Calculated properties

Crystal  Symmetry  Functional  Result
TaCr3Pt12  P4/mmm  DFT (r2SCAN)  conventional cell volume (Z = 1) 240.8 Å³
MoPd3  Pm-3m  PET-OMat-S (machine-learned potential)  conventional cell volume (Z = 1) 61.40 Å³; volume per atom 15.35 Å³
KBiTi2O6  Pmm2  DFT (r2SCAN)  conventional cell volume (Z = 1) 130.8 Å³
Hg3S2Te  R3m  DFT (r2SCAN)  conventional cell volume (hexagonal axes, Z = 3) 523.0 Å³; volume per atom 29.06 Å³
iron(III) oxide  Cmc2_1  PBE+U  conventional cell volume 329.0 Å³; number of formula units Z 4; volume per atom 16.45 Å³
Sc5Se3  Pnma  DFT (r2SCAN)  conventional cell volume (Z = 4) 626.6 Å³
ordered Sr0.5Ca0.5O2  C2/m  DFT (r2SCAN)  conventional cell volume 164.4 Å³; number of atoms in the cell 12
gadolinium mononitride  Fm-3m  revPBE  conventional cell volume 125.9 Å³; number of formula units Z 4
Sn5Ge2Si3  Imm2  MACE-MPA-0 (machine-learned potential)  conventional cell volume 557.8 Å³; number of formula units Z 2; volume per atom 27.89 Å³
Nb2CN  P4/mmm  SevenNet-l3i5 (machine-learned potential)  conventional cell volume (4 atoms) 45.01 Å³
SrAl2PbO6  P4/mmm  DFT (r2SCAN)  conventional cell volume (10 atoms) 107.3 Å³
MnCoGa  P-3m1  DFT (r2SCAN)  conventional cell volume (Z = 2) 76.38 Å³; volume per atom 12.73 Å³
LiTmNiSn  F-43m  DFT (r2SCAN)  conventional cell volume (Z = 4) 274.3 Å³
TiNbCN  P-3m1  DFT (PBEsol)  conventional cell volume (Z = 2) 84.23 Å³
TiSn4S10  C2/m  DFT-LDA  conventional cell volume 622.3 Å³; number of atoms in the cell 30
HfTi2S4Se2  P-3m1  DFT-LDA  conventional cell volume 174.3 Å³; number of formula units Z 1
Ce2Pt6Al  P-3m1  DFT (r2SCAN)  conventional cell volume (Z = 1) 166.4 Å³
BZO  R-3c  PET-OMAD-S (machine-learned potential)  conventional cell volume (hexagonal axes, Z = 6) 438.5 Å³
Ga6PAs5  P3m1  GFN1-xTB (tight binding)  conventional cell volume 285.5 Å³; number of atoms in the cell 12
Ti4ZnCoN2  Amm2  SevenNet-l3i5 (machine-learned potential)  conventional cell volume (Z = 2) 193.0 Å³
HfZnAl2  I4/mmm  BEEF-vdW  conventional cell volume 139.9 Å³; number of atoms in the cell 8
MnCo2In3  Cmmm  DFT (r2SCAN)  conventional cell volume (12 atoms) 221.2 Å³
Ta4BC  P4/mbm  HSE12s  conventional cell volume (24 atoms) 316.3 Å³
NiAs-type NbS  P63/mmc  MS2  conventional cell volume 61.86 Å³; number of formula units Z 2; volume per atom 15.46 Å³
BaCoGaN2  P21  DFT (r2SCAN)  conventional cell volume 532.5 Å³; number of atoms in the cell 30
TaAg  Cmme  MACE-MPA-0 (machine-learned potential)  conventional cell volume 144.8 Å³; number of atoms in the cell 8
TiMo2Si2C5  P3m1  DFT (r2SCAN)  conventional cell volume 118.1 Å³; number of formula units Z 1; volume per atom 11.81 Å³
Li3CuS2  P3m1  DFT (r2SCAN)  conventional cell volume 98.34 Å³; number of atoms in the cell 6; volume per atom 16.39 Å³
Mo4SSe4Te3  P3m1  r2SCAN+rVV10  conventional cell volume 264.8 Å³; number of formula units Z 1
Pb2CdSeTe2  C2/m  DFT (PBEsol)  conventional cell volume (24 atoms) 712.2 Å³; volume per atom 29.67 Å³
RhPt2Al4  C2/m  PET-OMat-S (machine-learned potential)  conventional cell volume (14 atoms) 215.8 Å³; volume per atom 15.41 Å³
La2MnPt4Sb3  P-4m2  DFT (r2SCAN)  conventional cell volume 221.2 Å³; number of atoms in the cell 10